| Crystal | Space group | Method | Result |
|---|---|---|---|
| Ti3AuIn2 | P4/mmm | r²SCAN | V_zz(In) -14.6 ×10²¹ V/m²; η_Q(In) 0.00; magnitude of C_Q(In) 272 MHz; highest In NQR frequency 45.3 MHz |
| Y3Pd2Ge4 | C2/m | r²SCAN | V_zz(Pd) 2.15 ×10²¹ V/m²; η_Q(Pd) 0.41; magnitude of C_Q(Pd) 34.2 MHz; highest Pd NQR frequency 9.95 MHz |
| CaMnSnBr6 | P-31c | r2SCAN+U+rVV10 | V_zz(Ca) 0.52 ×10²¹ V/m²; η_Q(Ca) 0.00; magnitude of C_Q(Ca) 0.513 MHz; highest Ca NQR frequency 0.110 MHz; V_zz(Mn) -0.091 ×10²¹ V/m²; η_Q(Mn) 0.00 |
| W2Cr3Si | R-3m | r²SCAN | V_zz(Si) -4.30 ×10²¹ V/m²; η_Q(Si) 0.00 |
| Y2Ta4In3C3 | C2/c | r²SCAN | V_zz(Y) 3.37 ×10²¹ V/m²; η_Q(Y) 0.84 |
| NaAc2NbO6 | P2_1/c | r²SCAN | V_zz(Nb) 1.87 ×10²¹ V/m²; η_Q(Nb) 0.67; magnitude of C_Q(Nb) 14.5 MHz; highest Nb NQR frequency 2.32 MHz |
| Ba4PtAg | P4/mmm | r²SCAN | V_zz(Ba) 1.74 ×10²¹ V/m²; η_Q(Ba) 0.72; magnitude of C_Q(Ba) 9.94 MHz; highest Ba NQR frequency 5.38 MHz; η_Q(Ag) 0.00 |
| double perovskite strontium aluminum niobate | - | r²SCAN | V_zz(Sr) 0.00 ×10²¹ V/m²; V_zz(Al) 0.00 ×10²¹ V/m²; V_zz(Nb) 0.00 ×10²¹ V/m²; V_zz(O) 1.79 ×10²¹ V/m²; η_Q(O) 0.00; magnitude of C_Q(O) 1.11 MHz |
| Zn6Ga2Al | P-1 | r²SCAN | V_zz(Ga) -4.44 ×10²¹ V/m²; η_Q(Ga) 0.44; magnitude of C_Q(Ga) 18.4 MHz; highest Ga NQR frequency 9.46 MHz; V_zz(Al) 0.82 ×10²¹ V/m²; η_Q(Al) 0.94 |
| C6H4N2O4 | P2_1/c | r2SCAN+rVV10 | V_zz(N) -2.41 ×10²¹ V/m²; η_Q(N) 0.04; magnitude of C_Q(N) 1.19 MHz; highest N NQR frequency 0.906 MHz |
| NiPt(BO3)2 | R-3 | r2SCAN+U | V_zz(Ni) -0.52 ×10²¹ V/m²; η_Q(Ni) 0.00; magnitude of C_Q(Ni) 2.05 MHz; highest Ni NQR frequency 1.03 MHz; V_zz(B) 2.72 ×10²¹ V/m²; η_Q(B) 0.00 |
| Y3Ni2Zn9 | Immm | r²SCAN | V_zz(Ni) -2.19 ×10²¹ V/m²; η_Q(Ni) 0.86; magnitude of C_Q(Ni) 8.56 MHz; highest Ni NQR frequency 4.79 MHz |
| TlCaAsCl6 | P312 | r2SCAN+rVV10 | V_zz(As) 0.042 ×10²¹ V/m²; η_Q(As) 0.00; magnitude of C_Q(As) 0.318 MHz; highest As NQR frequency 0.159 MHz; V_zz(Cl) 12.9 ×10²¹ V/m²; η_Q(Cl) 0.36 |
| pyrochlore bismuth pyrotitanate | - | r²SCAN | V_zz(Bi) -29.2 ×10²¹ V/m²; η_Q(Bi) 0.00; magnitude of C_Q(Bi) 298 MHz; highest Bi NQR frequency 49.6 MHz; V_zz(Ti) 2.70 ×10²¹ V/m²; η_Q(Ti) 0.00 |
| Nb2Ru5SiB2 | P4/mbm | r²SCAN | V_zz(Nb) 6.45 ×10²¹ V/m²; η_Q(Nb) 0.35; magnitude of C_Q(Nb) 49.9 MHz; highest Nb NQR frequency 8.24 MHz; V_zz(Si) 2.49 ×10²¹ V/m²; η_Q(Si) 0.00 |
| SrLa3Al2 | Pmc2_1 | r²SCAN | V_zz(Sr) 3.31 ×10²¹ V/m²; η_Q(Sr) 0.27; magnitude of C_Q(Sr) 24.4 MHz; highest Sr NQR frequency 4.04 MHz |
| La8GeAs3Se4 | R-3m | r2SCAN+rVV10 | V_zz(Ge) 0.78 ×10²¹ V/m²; η_Q(Ge) 0.00; magnitude of C_Q(Ge) 3.70 MHz; highest Ge NQR frequency 0.616 MHz; V_zz(As) 1.33 ×10²¹ V/m²; η_Q(As) 0.62 |
| CuMg(SeO3)2 | C2/m | r2SCAN+U | V_zz(Cu) -8.14 ×10²¹ V/m²; η_Q(Cu) 0.03; magnitude of C_Q(Cu) 43.3 MHz; highest Cu NQR frequency 21.6 MHz; V_zz(Mg) -1.48 ×10²¹ V/m²; η_Q(Mg) 0.67 |
| Mg2Ag2Au | C2/m | r²SCAN | V_zz(Mg) 0.55 ×10²¹ V/m²; η_Q(Mg) 0.14; magnitude of C_Q(Mg) 2.66 MHz; highest Mg NQR frequency 0.795 MHz; V_zz(Ag) -2.70 ×10²¹ V/m²; η_Q(Ag) 0.09 |
| Mn2CoGaC | P4/mmm | r²SCAN | V_zz(Mn) -9.71 ×10²¹ V/m²; η_Q(Mn) 0.22; magnitude of C_Q(Mn) 77.5 MHz; highest Mn NQR frequency 23.0 MHz; V_zz(Co) -9.40 ×10²¹ V/m²; η_Q(Co) 0.00 |
| Ba3ScNp2O9 | Cm | r2SCAN+U | V_zz(Sc) 0.67 ×10²¹ V/m²; η_Q(Sc) 0.31; magnitude of C_Q(Sc) 3.59 MHz; highest Sc NQR frequency 0.762 MHz |
| Y2ZrAl | Imm2 | r²SCAN | V_zz(Zr) 8.64 ×10²¹ V/m²; η_Q(Zr) 0.43; magnitude of C_Q(Zr) 36.8 MHz; highest Zr NQR frequency 10.7 MHz; V_zz(Al) -0.46 ×10²¹ V/m²; η_Q(Al) 0.41 |
| CsNaHg2Br6 | R-3 | r2SCAN+rVV10 | V_zz(Cs) -6.49 ×10²¹ V/m²; η_Q(Cs) 0.00; magnitude of C_Q(Cs) 0.539 MHz; highest Cs NQR frequency 0.115 MHz; V_zz(Na) 0.047 ×10²¹ V/m²; η_Q(Na) 0.00 |
| CsBa2SnS4 | Cmcm | r2SCAN+rVV10 | V_zz(Cs) 1.68 ×10²¹ V/m²; η_Q(Cs) 0.12; magnitude of C_Q(Cs) 0.139 MHz; highest Cs NQR frequency 0.030 MHz; V_zz(Ba) -5.61 ×10²¹ V/m²; η_Q(Ba) 0.92 |
| Hf2ZrSn | Cmcm | r²SCAN | V_zz(Zr) -7.31 ×10²¹ V/m²; η_Q(Zr) 0.04; magnitude of C_Q(Zr) 31.1 MHz; highest Zr NQR frequency 9.33 MHz; V_zz(Sn) -3.84 ×10²¹ V/m²; η_Q(Sn) 0.17 |
| LaNb2Ru2 | I4/mmm | r²SCAN | V_zz(La) 6.11 ×10²¹ V/m²; η_Q(La) 0.00; magnitude of C_Q(La) 30.4 MHz; highest La NQR frequency 6.52 MHz; V_zz(Nb) 10.5 ×10²¹ V/m²; η_Q(Nb) 0.00 |
| Ni9Al2Sn | P4/mmm | r²SCAN | V_zz(Al) 0.00 ×10²¹ V/m²; V_zz(Sn) 2.76 ×10²¹ V/m²; η_Q(Sn) 0.00 |
| PtCuIn | P4/nmm | r²SCAN | V_zz(In) 2.19 ×10²¹ V/m²; η_Q(In) 0.00; magnitude of C_Q(In) 40.9 MHz; highest In NQR frequency 6.82 MHz |
| Ta2Nb5Ni6 | R-3m | r²SCAN | V_zz(Ta) -16.7 ×10²¹ V/m²; η_Q(Ta) 0.00; magnitude of C_Q(Ta) 1282 MHz; highest Ta NQR frequency 275 MHz; V_zz(Ni) 0.93 ×10²¹ V/m²; η_Q(Ni) 0.49 |
| C17H18N2O | P-1 | r2SCAN+rVV10 | V_zz(O) -16.1 ×10²¹ V/m²; η_Q(O) 0.12; magnitude of C_Q(O) 9.94 MHz; highest O NQR frequency 2.97 MHz |
| RbLi2As | Pmmn | r2SCAN+rVV10 | V_zz(Rb) -3.41 ×10²¹ V/m²; η_Q(Rb) 0.41; magnitude of C_Q(Rb) 11.0 MHz; highest Rb NQR frequency 5.65 MHz; V_zz(Li) 0.31 ×10²¹ V/m²; η_Q(Li) 0.01 |
| Y2MgCBi | P4/mmm | r²SCAN | V_zz(Y) -22.9 ×10²¹ V/m²; η_Q(Y) 0.07; V_zz(Mg) -5.06 ×10²¹ V/m²; η_Q(Mg) 0.00; magnitude of C_Q(Mg) 24.3 MHz; highest Mg NQR frequency 7.30 MHz |